compound  space group  functional  unit cell volume [Å³]  number of formula units Z  volume per atom [Å³]
DyRuAsO  P4/nmm  r²SCAN  129.8  2  16.23